Calculated properties

Q: What does GGA-PBEsol give for alpha-Ti (biaxially strained by -1.2% in the (0001) plane)?
A: The lowest optical phonon at the zone centre (negative if imaginary) is 123.6 cm⁻¹, the resistivity from phonons at 300 K (in the basal plane) is 46.58 μΩ cm, the resistivity from phonons at 300 K (along c) is 42.13 μΩ cm, the electron-phonon coupling constant λ is 0.544 and the electrons' mean free path at 300 K is 2.886 nm.
Measurements on unstrained Ti (P63/mmc) find an electron–phonon coupling constant of 0.38 (by McMillan's formula, from Tc and Debye temperature, mu* = 0.13). Measurements on unstrained Ti (hcp (α), P63/mmc) find a resistivity of 46.9 μΩ cm (single crystal, in the basal plane, 300 K). Measurements on unstrained Ti (hexagonal, P63/mmc) find a resistivity of 48 μΩ cm (single crystal, along c, 298 K).

Q: What does PET-OMat-S (machine-learned potential) give for Pd2CuSb (P3m1)?
A: The lowest optical phonon at the zone centre (negative if imaginary) is 65.81 cm⁻¹.

Q: What does GGA-PBEsol give for cubic perovskite CsCdBr3 (Pm-3m)?
A: The lowest optical phonon at the zone centre (negative if imaginary) is 33.05 cm⁻¹.

Q: What does GGA-PBEsol give for IrCu2Al3 (Cmmm)?
A: The lowest optical phonon at the zone centre (negative if imaginary) is 44.34 cm⁻¹.

Q: What does MACE-MPA-0 (machine-learned potential) give for VNbCP (R3m)?
A: The lowest optical phonon at the zone centre (negative if imaginary) is 153.3 cm⁻¹.

Task: estimate the MACE-MPA-0 (machine-learned potential) result for TaWMo2 (P2/m).
Answer: lowest optical phonon at the zone centre (negative if imaginary) 136.8 cm⁻¹

Q: What does GGA-PBEsol give for MgZn2O3 (I-4m2) (biaxially strained by +2% in the (100) plane)?
A: The lowest optical phonon at the zone centre (negative if imaginary) is 116.8 cm⁻¹, the mean lattice thermal conductivity at 300 K is 28.96 W/(m K), the lattice thermal conductivity across the c axis at 300 K is 31.98 W/(m K) and the mean lattice thermal conductivity at 300 K with a single isotope of each element is 30.90 W/(m K).

Q: What does GGA-PBEsol give for Ti2PtAl (P3m1)?
A: The lowest optical phonon at the zone centre (negative if imaginary) is 95.98 cm⁻¹.

Task: estimate the GGA-PBEsol result for 3R-CuAlO2 (ε_biax = +1% in the (0001) plane, all other strains zero).
Answer: lowest optical phonon at the zone centre (negative if imaginary) 155.1 cm⁻¹

Q: What does PET-OMat-S (machine-learned potential) give for Pd2CuAu (P3m1)?
A: The lowest optical phonon at the zone centre (negative if imaginary) is 52.17 cm⁻¹.

Q: What does GGA-PBEsol give for CdHg2Te3 (P3m1)?
A: The lowest optical phonon at the zone centre (negative if imaginary) is 19.19 cm⁻¹.

Task: estimate the GGA-PBEsol result for HfWCN (P3m1).
Answer: lowest optical phonon at the zone centre (negative if imaginary) 125.5 cm⁻¹